Simulation summary

With PBEsol, we obtain for Cr2FePtNi2 in P4mm a unit cell volume (Z = 1) of 69.76 Å³.

With r²SCAN, we obtain for hexagonal V4NiGaC2 in P-6m2 a unit cell volume (Z = 1) of 90.27 Å³ and a volume per atom of 11.28 Å³.

Calculations on Rh3Sb in Pm-3m with r²SCAN yield a unit cell volume of 60.52 Å³, a number of formula units Z of 1 and a volume per atom of 15.13 Å³.

Calculations on Ta2NbSe2S4 in Cm with r²SCAN+D4 yield a unit cell volume (Z = 2) of 377.6 Å³ and a volume per atom of 20.98 Å³.

With PBE, we obtain for rhombohedral AgNO3 in R3c a unit cell volume (hexagonal axes, Z = 6) of 408.4 Å³.

With r²SCAN+SOC, we obtain for tetragonal Cu4Ge in P4/nbm a unit cell volume (10 atoms) of 133.5 Å³ and a volume per atom of 13.35 Å³.

Calculations on monoclinic In3UBr6 in P2_1/c with r²SCAN+U yield a unit cell volume of 742.0 Å³, a number of formula units Z of 2 and a volume per atom of 37.10 Å³.

Calculations on tetragonal BeCdSi2P4 in I-4 with r²SCANh yield a unit cell volume of 301.3 Å³, a number of formula units Z of 2 and a volume per atom of 18.83 Å³.

Calculations on tetragonal Ir2Rh in I4/mmm with r²SCAN yield a unit cell volume of 84.75 Å³ and a number of formula units Z of 2.

With r²SCAN+U, we obtain for BaMg30MnO32 in P4/mmm a unit cell volume (Z = 1) of 627.2 Å³.

With B3LYP, we obtain for B2 RuAl in Pm-3m a unit cell volume of 27.04 Å³, a number of atoms in the cell of 2 and a volume per atom of 13.52 Å³.

Calculations on NiZr12Sn3O32 in I-42m with r²SCAN yield a unit cell volume of 1072 Å³, a number of atoms in the cell of 96 and a volume per atom of 11.17 Å³.

Calculations on orthorhombic PtTiO4 in Cmmm with r²SCAN+U yield a unit cell volume (Z = 2) of 128.3 Å³ and a volume per atom of 10.69 Å³.

With PET-MAD-S 1.6 (machine-learned potential), we obtain for tetragonal LaYNi2S6 in P4/mmm a unit cell volume (10 atoms) of 178.8 Å³.

Calculations on GaAlAs2 in Imm2 with PBEsol yield a unit cell volume of 296.1 Å³ and a number of formula units Z of 4.

Calculations on Sn2SiSe4 in P21/c with r²SCAN+rVV10 yield a unit cell volume (Z = 4) of 789.3 Å³ and a volume per atom of 28.19 Å³.